| formula | symmetry | system | theory | remark | result |
|---|---|---|---|---|---|
| ordered In0.5Al0.5Se | P-1, no. 2 | - | r2SCAN+rVV10 shifted to the HSE06 gap | - | calculated optical absorption onset relative to Eg 0.52 eV; direct absorption onset at α = 10 μm⁻¹ 2.22 eV; α at 589 nm (direct transitions only) 9.5 per μm; theoretical maximum power conversion efficiency of a 0.5 μm thick solar cell from direct absorption 17.9 % |
| Ba2DyOsO6 | Fm-3m, no. 225 | - | r2SCAN shifted to the HSE06 gap | 4f levels left out | n∞ 2.22; electronic dielectric constant 4.91; optical constant n at 589 nm 2.37; direct absorption onset at α = 1 μm⁻¹ 2.79 eV; calculated optical absorption onset relative to Eg 0.90 eV; direct absorption onset at α = 10 μm⁻¹ 2.88 eV |
| a-Sc40O60 (at.%) | - | Zr_Sc | HSE06 | this method missed its lab check; a learned potential made the glass; only 2 of 6 sites gave a value | std. dev. over sites, vertical level vs. VBM, +1 → 0 0.08 eV |
| Mg4ZnSe5 | R3m | V on Mg's site, site 3a at 0 0 0.4 | r2SCAN+rVV10 with HSE06 band edges | - | unpaired electron count at charge +2 1; unpaired electron count at charge +1 2; unpaired electron count at charge 0 3 |
| (100)-oriented Na2CdTiO4 surface | I-4, no. 82 | d_slab = 7.6 Å | PBEsol | - | calculated lowest direct band-gap energy E_dir 2.353 eV |
| R-3m Sb(0001) on F-43m GaN(110) | - | - | r2SCAN+rVV10 | this method failed a lab check: work of separation | interface separation energy 0.64 J/m^2 |
| Ag2SiTe3 | Cc | - | HSE06 + spin-orbit coupling | - | S_undoped(600 K) -385 uV/K; S_undoped(900 K) -197 uV/K |
| Ge(SO4)2 | R3, no. 146 | - | r2SCAN | - | Pugh's ductility index (B/G) 1.82; longitudinal acoustic velocity 5.91 km/s; vt 3.33 km/s; average sound velocity 3.70 km/s; characteristic Debye temperature Θ 480 K; κph,min 1.3 W/m·K |
| Sc3Sn | Pm-3m, no. 221 | - | PBEsol | - | optical constant n at 589 nm 2.556; imaginary part of the refractive index at 193 nm 2.384 |
| CuHg2AlS4 | I-42m, no. 121 | - | HSE06 | - | calculated smallest valence-to-conduction band separation at the same k-point 1.48 eV; calculated density 5.83 g/cm^3; formation energy with respect to competing phases 19 meV atom⁻¹ |
| CsKGa2Cl8 | R-3, no. 148 | - | r2SCAN+rVV10 | - | magnitude of the K quadrupole coupling constant 0.034 MHz; highest NQR transition frequency for K 0.017 MHz; zz component of the Ga electric-field-gradient tensor in its principal axis system -0.40 ×10²¹ V/m²; Ga quadrupolar asymmetry parameter ηQ 0.00; magnitude of the Ga quadrupole coupling constant 1.67 MHz; highest NQR transition frequency for Ga 0.837 MHz |
| Fe2Pt3Ni2 | Cm, no. 8 | (010) in-plane biaxial strain of -3%, no out-of-plane cell relaxation | PBEsol | - | density of states N(E) averaged over approximately EF ± 0.2 eV 1.013 states/eV per atom; spin polarization ratio near the Fermi energy -38.16 %; maximum spin magnetic moment on a single atom 2.803 μ_B; strain energy Es 45.54 meV atom⁻¹; mean in-plane stress (negative in compression) -19.34 GPa |
| KNaNdTaO5 | P4/nmm, no. 129 | - | r2SCAN | - | u_rms,∥c(K, 298 K) 0.208 Å; √⟨u_⊥c²⟩ of K at 298 K 0.127 Å; u_rms,∥c(Na, 298 K) 0.093 Å; √⟨u_⊥c²⟩ of Na at 298 K 0.094 Å; u_rms,∥c(Nd, 298 K) 0.084 Å; √⟨u_⊥c²⟩ of Nd at 298 K 0.069 Å |
| Fe2MoO6 | P63/m | - | r2SCAN+U | - | calculated density 4.13 g/cm^3; formation energy with respect to competing phases 104 meV atom⁻¹ |
| NaLiPdZnO4 | P2/m, no. 10 | - | PBEsol | doubtful: the cell and its end members may not have kept one structure | enthalpy of mixing ΔH_mix from the P2/m end members Na2PdZnO4 and Li2PdZnO4 51.83 meV atom⁻¹ |
| Si2TiS3Se3 | P3m1, no. 156 | - | rVV10 | - | frequency of the lowest Γ-point optical mode (negative values denote imaginary frequencies) 24.99 cm-1 |
| half-Heusler LiInSn | F-43m | electrons | HSE06 + spin-orbit coupling | - | thermoelectric power at 300 K and a carrier density of 1e+18 cm⁻³ -39 uV/K; thermoelectric power at 300 K and a carrier density of 1e+19 cm⁻³ -42 uV/K; thermoelectric power at 300 K and a carrier density of 1e+20 cm⁻³ -46 uV/K; thermoelectric power at 300 K and a carrier density of 1e+21 cm⁻³ -32 uV/K |
| rock-salt SmS | - | 4f states included as valence states | PBE0 | - | local spin moment on Sm 5.87 μ_B |
| TlBe2(BO3)F2 | R32, no. 155 | - | r2SCAN | - | per-atom electron population of the occupied Tl(6s) states 1.8; occupied Tl 6s band center relative to the valence band maximum -1.63 eV; per-atom electron population of the occupied Tl(6p) states 0.4; occupied Tl 6p band center relative to the valence band maximum -2.72 eV; per-atom electron population of the occupied B(2p) states 1.1; occupied B 2p band center relative to the valence band maximum -4.65 eV |
| Zn3P2(001) [P42/nmc]/AgIn5Se8(001) [P-42m] interface | - | - | r2SCAN+rVV10 with HSE06 band edges | - | valence band offset (Zn3P2 relative to AgIn5Se8) 1.57 eV; conduction band offset (Zn3P2 relative to AgIn5Se8) 1.56 eV |
| BaCu2O2 | I41/amd, no. 141 | - | r2SCAN | - | nearest-neighbour Cu–O distance 1.83 Å; nearest-neighbour Ba–O distance 2.63 Å |
| TlAgS | Pnma, no. 62 | - | r2SCAN+rVV10 | - | V/N 22.3 Å³/atom |
| Ba3U2PuO9 | Cm, no. 8 | - | HSE06 | - | maximum absolute local magnetic moment on Pu (atomic-sphere integration) 4.29 μ_B; maximum absolute local magnetic moment on U (atomic-sphere integration) 1.61 μ_B |
| Ba4Au2AsP | P2/m, no. 10 | - | HSE06 + spin-orbit coupling | - | S_undoped(600 K) -750 uV/K; S_undoped(900 K) -531 uV/K |
| TlPu3Br8 | R-3m | - | r2SCAN+rVV10 | - | calculated VBM–CBM gap 0.00 eV |
| RbTl2UCl6 | R3, no. 146 | - | r2SCAN+U | - | magnetization M 0.30 Bohr magnetons per atom |
| Mn2Pd5Au5 | C2/m, no. 12 | - | r2SCAN | - | zz component of the Mn electric-field-gradient tensor in its principal axis system -0.51 ×10²¹ V/m²; Mn quadrupolar asymmetry parameter ηQ 0.46; magnitude of the Mn quadrupole coupling constant 4.09 MHz; highest NQR transition frequency for Mn 1.18 MHz |
| CuZn2GaTe4 | I-42m, no. 121 | hole-type charge carriers | r2SCAN + spin-orbit coupling | The undoped crystal's own electrons and holes change the coefficient by 10 μV/K or more up to 10¹⁸ per cm³ at 900 K, and the second set's often at heavier doping and lower temperature too. Those values hang on the gap, and on giving electrons and holes the same relaxation time. r2SCAN usually makes a gap too narrow. HSE06 gives these bands a gap of 1.54 eV | thermoelectric power at 900 K and a carrier density of 1e+18 cm⁻³ 580 uV/K; thermoelectric power at 900 K and a carrier density of 1e+19 cm⁻³ 412 uV/K; thermoelectric power at 900 K and a carrier density of 1e+20 cm⁻³ 226 uV/K; thermoelectric power at 900 K and a carrier density of 1e+21 cm⁻³ 93 uV/K |
| Y2FeCoGe2C | Cm, no. 8 | - | r2SCAN | - | rigidity modulus 67.0 GPa; tensile modulus 167 GPa; Poisson's ratio ν 0.24; calculated density 6.56 g/cm^3; modulus of hydrostatic compression 108 GPa; AU 0.72 |
| SrRu2Si | P21/m, no. 11 | - | r2SCAN | - | formation energy per atom -0.40 eV per atom |
| RhPd2Zn3 | P4/mmm, no. 123 | - | r2SCAN | - | elastic stiffness constant C11 208 GPa; elastic stiffness constant C12 167 GPa; elastic stiffness constant C13 140 GPa; elastic stiffness constant C33 239 GPa; elastic stiffness constant C44 91.2 GPa; elastic stiffness constant C66 99.0 GPa |
| Ti2W2C3 | C2/m | - | OFR2 | - | density of states N(E) averaged over approximately EF ± 0.2 eV 0.347 states/eV per atom |